* HgInSBr in P3m1: r²SCAN+rVV10 occupation n_5d per Hg atom 9.9, occupied Hg 5d band centre relative to the VBM -6.08 eV, occupation n_5s per In atom 1.1, occupied In 5s band centre relative to the VBM -5.31 eV, occupation n_5p per In atom 1.7, occupation n_3p per S atom 4.6